First-principles data

According to r2SCAN meta-GGA, cubic Ni-Cu-Al compound NiCuAl₂ (Fm3̄m) has a conventional cell volume (16 atoms) of 196.0 Å³ and a volume per atom of 12.25 Å³.

At the r²SCAN+rVV10 level, rhombohedral DyHI₂ (R3m) shows a conventional cell volume (hexagonal axes, 12 atoms) of 315.4 Å³ and a volume per atom of 26.28 Å³.

At the optB88-vdW level, mixed-valence perovskite AuCsCl₃ shows a conventional cell volume (Z = 4) of 598.0 Å³ and a volume per atom of 29.90 Å³.

At the r2SCAN meta-GGA level, triclinic ordered Zn₀.₅Cd₀.₅N₆ (P1) shows a conventional cell volume of 211.0 Å³ and a number of atoms in the cell of 14.

At the r²SCAN+U level, cubic CrCu₆O₈Cl (Fm3̄m) shows a conventional cell volume (Z = 4) of 725.8 Å³.

According to DFT (PBEsol), rhombohedral radium strontium bromide (RaSrBr₄) (R3̄m) has a conventional cell volume (hexagonal axes, 18 atoms) of 644.1 Å³.

According to DFT (PBE), tetragonal germanium dioxide has a conventional cell volume of 58.48 Å³ and a number of atoms in the cell of 6.

At the DFT (PBEsol) level, hexagonal zirconium platinum silicide (ZrPtSi) (P6₃mc) shows a conventional cell volume (Z = 2) of 100.9 Å³ and a volume per atom of 16.81 Å³.

At the DFT (PBEsol) level, tetragonal zirconium tin telluride (ZrSnTe₄) (P4̄m2) shows a conventional cell volume of 184.1 Å³ and a number of formula units Z of 1.

According to rev-vdW-DF2, 3C-silicon carbide (F4̄3m) has a conventional cell volume (Z = 4) of 83.60 Å³.

According to r²SCAN+rVV10, monoclinic mercury bismuth antimonide (HgBiSb) (P2₁/m) has a conventional cell volume (6 atoms) of 202.6 Å³.

According to r2SCAN meta-GGA, monoclinic Ca-Pt-Sn compound Ca₃PtSn₃ (C2/m) has a conventional cell volume (28 atoms) of 751.5 Å³.

At the DFT (PBEsol) level, TiO2-II (Pbcn) shows a conventional cell volume (Z = 4) of 122.3 Å³.

At the TM level, hexagonal ZnV₄GeC₂ (P6̄m2) shows a conventional cell volume of 93.65 Å³ and a number of formula units Z of 1.

At the r²SCAN+rVV10 level, monoclinic NbTa₂Se₂S₄ (Cm) shows a conventional cell volume of 372.6 Å³ and a number of atoms in the cell of 18.

According to SevenNet-0+D3(BJ) (machine-learned potential), monoclinic GaHg₂AgS₂Se₂ (Cm) has a conventional cell volume (16 atoms) of 401.8 Å³.